Q: What does r²SCAN + spin-orbit coupling give for Hg2SnSe4 (I-4) (remark: The undoped crystal's own electrons and holes change the coefficient by 10 μV/K or more up to 10¹⁸ per cm³ at 600 K and up to 10¹⁹ at 900 K, and the second set's often at heavier doping and lower temperature too. Those values, of which some even have their sign reversed, hang on the gap, and on giving electrons and holes the same relaxation time. r2SCAN usually makes a gap too narrow. HSE06 gives these bands a gap of 0.91 eV)?
A: The undoped conductivity σ divided by scattering time τ at 300 K is 6.6e-05 ×10¹⁸ per Ω m s, the undoped conductivity σ divided by scattering time τ at 600 K is 0.025 ×10¹⁸ per Ω m s and the undoped conductivity σ divided by scattering time τ at 900 K is 0.24 ×10¹⁸ per Ω m s.

Q: What does r²SCAN + spin-orbit coupling give for Cu2GaAlSe4 (I-4) (remark: The undoped crystal's own electrons and holes change the coefficient by 10 μV/K or more up to 10¹⁸ per cm³ at 900 K, and the second set's often at heavier doping and lower temperature too. Those values hang on the gap, and on giving electrons and holes the same relaxation time. r2SCAN usually makes a gap too narrow. HSE06 gives these bands a gap of 1.73 eV)?
A: The undoped conductivity σ divided by scattering time τ at 600 K is 0.00035 ×10¹⁸ per Ω m s and the undoped conductivity σ divided by scattering time τ at 900 K is 0.017 ×10¹⁸ per Ω m s.

Q: What does r²SCAN + spin-orbit coupling give for alpha-silver antimony disulfide (C2/c, no. 15)?
A: The relaxation-time-normalized electrical conductivity of the undoped crystal along its most conductive axis at 900 K is 0.0010 ×10¹⁸ per Ω m s, the second-largest eigenvalue of the σ/τ tensor at zero doping and 900 K is 0.00098 ×10¹⁸ per Ω m s and the undoped σ/τ along the least conducting axis at 900 K is 0.00024 ×10¹⁸ per Ω m s.

Task: estimate the r²SCAN + spin-orbit coupling result for Bi₃O₂Se₃ (I4/mmm, no. 139) (remark: The undoped crystal's own electrons and holes change the coefficient by 10 μV/K or more up to 10¹⁹ per cm³ at 300 K, up to 10²⁰ at 600 K and up to 10²⁰ at 900 K, and the second set's often at heavier doping and lower temperature too. Those values, of which some even have their sign reversed, hang on the gap, and on giving electrons and holes the same relaxation time. r2SCAN usually makes a gap too narrow).
Answer: intrinsic σ/τ along the a axis at 300 K 0.76 ×10¹⁸ per Ω m s, intrinsic σ/τ along the a axis at 600 K 5.6 ×10¹⁸ per Ω m s and intrinsic σ/τ along the a axis at 900 K 12 ×10¹⁸ per Ω m s

Task: estimate the HSE06 + spin-orbit coupling result for β-SrSi2 (I41/amd).
Answer: intrinsic σ/τ along the a axis at 300 K 370 ×10¹⁸ per Ω m s, intrinsic σ/τ along the a axis at 600 K 370 ×10¹⁸ per Ω m s, intrinsic σ/τ along the a axis at 900 K 380 ×10¹⁸ per Ω m s, intrinsic σ/τ along c at 300 K 170 ×10¹⁸ per Ω m s, intrinsic σ/τ along c at 600 K 170 ×10¹⁸ per Ω m s and intrinsic σ/τ along c at 900 K 170 ×10¹⁸ per Ω m s

Task: estimate the r²SCAN + spin-orbit coupling result for SrYCuSe2S (Cmcm).
Answer: undoped conductivity σ divided by scattering time τ at 900 K 0.0015 ×10¹⁸ per Ω m s

Q: What does HSE06 + spin-orbit coupling give for Zn₂GeSiAs₄ (I4̄, no. 82)?
A: The intrinsic σ/τ along the a axis at 900 K is 0.0015 ×10¹⁸ per Ω m s and the intrinsic σ/τ along c at 900 K is 0.0016 ×10¹⁸ per Ω m s.

Q: What does HSE06 + spin-orbit coupling give for Rb₃As (trirubidium arsenide) (P6₃/mmc, no. 194)?
A: The undoped conductivity σ divided by scattering time τ at 300 K is 0.0023 ×10¹⁸ per Ω m s, the undoped conductivity σ divided by scattering time τ at 600 K is 0.27 ×10¹⁸ per Ω m s and the undoped conductivity σ divided by scattering time τ at 900 K is 1.5 ×10¹⁸ per Ω m s.

Task: estimate the r²SCAN + spin-orbit coupling result for the copper scandium zirconium sulfide CuScZrS₄ (Imma, no. 74) (remark: The undoped crystal's own electrons and holes change the coefficient by 10 μV/K or more up to 10¹⁹ per cm³ at 300 K, up to 10²⁰ at 600 K and up to 10²⁰ at 900 K, and the second set's often at heavier doping and lower temperature too. Those values, of which some even have their sign reversed, hang on the gap, and on giving electrons and holes the same relaxation time. r2SCAN usually makes a gap too narrow. HSE06 gives these bands a gap of 0.74 eV).
Answer: undoped conductivity σ divided by scattering time τ at 300 K 0.21 ×10¹⁸ per Ω m s, undoped conductivity σ divided by scattering time τ at 600 K 1.3 ×10¹⁸ per Ω m s and undoped conductivity σ divided by scattering time τ at 900 K 3.0 ×10¹⁸ per Ω m s

Q: What does r²SCAN + spin-orbit coupling give for ordered MoSe₁.₅S₀.₅ (P3m1, no. 156) (remark: The undoped crystal's own electrons and holes change the coefficient by 10 μV/K or more up to 10¹⁹ per cm³ at 900 K, and the second set's often at heavier doping and lower temperature too. Those values hang on the gap, and on giving electrons and holes the same relaxation time. r2SCAN usually makes a gap too narrow. HSE06 gives these bands a gap of 1.19 eV)?
A: The intrinsic σ/τ along the a axis at 600 K is 0.0028 ×10¹⁸ per Ω m s, the intrinsic σ/τ along the a axis at 900 K is 0.074 ×10¹⁸ per Ω m s, the intrinsic σ/τ along c at 600 K is 0.00067 ×10¹⁸ per Ω m s and the intrinsic σ/τ along c at 900 K is 0.020 ×10¹⁸ per Ω m s.

Q: What does r²SCAN + spin-orbit coupling give for As₂Te₂Se (R3̄m, no. 166) (remark: The undoped crystal's own electrons and holes change the coefficient by 10 μV/K or more up to 10¹⁸ per cm³ at 600 K and up to 10¹⁹ at 900 K, and the second set's often at heavier doping and lower temperature too. Those values, of which some even have their sign reversed, hang on the gap, and on giving electrons and holes the same relaxation time. r2SCAN usually makes a gap too narrow. HSE06 gives these bands a gap of 0.61 eV)?
A: The undoped conductivity σ divided by scattering time τ at 300 K is 0.00046 ×10¹⁸ per Ω m s, the undoped conductivity σ divided by scattering time τ at 600 K is 0.099 ×10¹⁸ per Ω m s and the undoped conductivity σ divided by scattering time τ at 900 K is 0.86 ×10¹⁸ per Ω m s.

Task: estimate the r²SCAN + spin-orbit coupling result for the barium bismuth selenide BaBi₂Se₄ (Cmcm, no. 63) (remark: The undoped crystal's own electrons and holes change the coefficient by 10 μV/K or more up to 10¹⁹ per cm³ at 600 K and up to 10²⁰ at 900 K, and the second set's often at heavier doping and lower temperature too. Those values, of which some even have their sign reversed, hang on the gap, and on giving electrons and holes the same relaxation time. r2SCAN usually makes a gap too narrow. HSE06 gives these bands a gap of 0.38 eV).
Answer: intrinsic σ/τ along c at 300 K 0.0080 ×10¹⁸ per Ω m s, intrinsic σ/τ along c at 600 K 0.32 ×10¹⁸ per Ω m s and intrinsic σ/τ along c at 900 K 1.2 ×10¹⁸ per Ω m s